Calculated properties

We ran r2SCAN on La3NiPd [P21/m] and found that its hyperbolic window width is 0.00 eV and its interband ε$_2$ averaged over 800–2500 nm is 48.
We ran r2SCAN on YPdSn2 [P4/nmm] and found that its hyperbolic window width is 0.00 eV and its interband ε$_2$ averaged over 800–2500 nm is 51.
We ran r2SCAN+rVV10 on S5 Sr4 Y1 [I4/m] and found that its hyperbolic window width is 0.00 eV and its interband ε$_2$ averaged over 800–2500 nm is 0.98.
We ran r2SCAN on Cs2YCd3F12 [R-3m] and found that its hyperbolic window width is 0.57 eV and its interband ε$_2$ averaged over 800–2500 nm is 0.70.